Computed values

formula, symmetry, functional, result
SrNiAuGa, R3m, BEEF-vdW, unit-cell volume (hexagonal axes) 269.9 Å³; number of atoms in the cell 12
α-beryllium chloride, -, LDA, unit-cell volume 241.4 Å³; number of formula units Z 4; volume per atom 20.12 Å³
Sc3Pd2Cu, P4/mmm, HSE06, unit-cell volume (Z = 1) 106.9 Å³
MgSbAs, I212121, rMS-RPBEl, unit-cell volume 334.4 Å³; number of formula units Z 4
SrCuGe (strontium copper germanide), #109, r2SCAN, unit-cell volume (Z = 4) 274.8 Å³
B₆NP₄As, #156, TM, unit-cell volume (12 atoms) 131.1 Å³
Rb2PbMgF6, Fm-3m, HSE06, unit-cell volume 695.2 Å³; number of formula units Z 4
Cr-Pd-Fe compound CrPdFe₄, #216, HSEsol, unit-cell volume 323.9 Å³; number of atoms in the cell 24
ZrSeS, #10, rVV10, unit-cell volume (Z = 2) 147.8 Å³
Ni₂BiPTe₂, #6, r2SCAN+rVV10, unit-cell volume (Z = 1) 129.2 Å³
ordered CdSe₀.₅S₀.₅, #156, r2SCAN, unit-cell volume (4 atoms) 108.4 Å³
KEuHgSe₃ (potassium europium mercury selenide), #63, r2SCAN+rVV10, unit-cell volume (24 atoms) 692.2 Å³